SrIr₄In₂Ge₄ (space group No. 121) | r2SCAN meta-GGA | convex hull distance ΔE_hull 0.0 meV per atom | cohesive energy Ec 5.15 eV per atom | theoretical density 10.81 g/cc | ΔEf with SOC -0.527 eV per atom
wurtzite GaAs (space group P63mc) | r2SCAN meta-GGA | convex hull distance ΔE_hull 11 meV per atom | cohesive energy Ec 3.30 eV per atom | theoretical density 5.28 g/cc; vs measured: GaAs (ZnS type, F-43m): cohesive energy = 146 kcal/mol (atomization enthalpy at 298 K, thermochemical cycle); GaAs (phase not stated): density = 5.34 g/cm³ (single crystal, 4 K)
Rb₄As₂Se₅ (space group No. 8) | r2SCAN+rVV10 | convex hull distance ΔE_hull 32 meV per atom | cohesive energy Ec 3.00 eV per atom | theoretical density 3.67 g/cc
SrCa₃Sn₂ (space group No. 26) | r2SCAN meta-GGA | convex hull distance ΔE_hull 6 meV per atom | cohesive energy Ec 3.21 eV per atom | theoretical density 3.67 g/cc | ΔEf with SOC -0.782 eV per atom
C₆H₂₀FeN₁₄O₈ (space group No. 2) | r2SCAN+rVV10 | convex hull distance ΔE_hull 207 meV per atom | cohesive energy Ec 4.26 eV per atom | theoretical density 1.77 g/cc
Rb₂NaPaTe₄ (space group No. 10) | r2SCAN+rVV10 | convex hull distance ΔE_hull 6 meV per atom | cohesive energy Ec 3.63 eV per atom | theoretical density 5.13 g/cc | ΔEf with SOC -1.184 eV per atom
KLiVCl₆ (space group No. 5) | r2SCAN+U+rVV10 | convex hull distance ΔE_hull 38 meV per atom | theoretical density 2.23 g/cc
BaCaAuBi (space group No. 216) | r2SCAN+rVV10 | convex hull distance ΔE_hull 84 meV per atom | cohesive energy Ec 3.62 eV per atom | theoretical density 7.73 g/cc | ΔEf with SOC -0.903 eV per atom
Rb₂SnI₃Br (space group No. 71) | r2SCAN+rVV10 | convex hull distance ΔE_hull 54 meV per atom | cohesive energy Ec 2.81 eV per atom | theoretical density 3.88 g/cc | ΔEf with SOC -1.233 eV per atom
InCr(BF4)2 (space group C2/m) | r2SCAN+U | convex hull distance ΔE_hull 102 meV per atom | theoretical density 3.18 g/cc
Fr₃AuSn₄ (space group No. 59) | r2SCAN meta-GGA | convex hull distance ΔE_hull 0.0 meV per atom | theoretical density 6.09 g/cc | ΔEf with SOC -0.379 eV per atom
NaAlF₅ (space group No. 15) | r2SCAN meta-GGA | convex hull distance ΔE_hull 119 meV per atom | cohesive energy Ec 4.28 eV per atom | theoretical density 2.62 g/cc